{"compound": "ScPt2Pd", "space_group": "P4/mmm", "method": "DFT-LDA", "computed energy gap [eV]": 0.00}
{"compound": "Zn₃Se₂S", "space_group": "Cc", "system": "Li-for-Zn substitution, Wyckoff position 4a (0, 0.08, 0)", "method": "r2SCAN with HSE06 band edges", "E(0/−1) - E_VBM [eV]": 0.09, "E_CBM - E(0/−1) [eV]": 2.59}
{"compound": "Zr9VO20", "space_group": "P1", "method": "r2SCAN+U", "remark": "the magnetic order is undecided", "magnetization M [Bohr magnetons per atom]": 0.03}
{"compound": "ScZr₂Ni₄Si₄(100) surface", "space_group": "Immm", "system": "ScZr₂Ni₄Si₄ termination above ScZr₂Ni₄Si₄", "method": "r2SCAN meta-GGA", "work function φ [eV]": 4.32}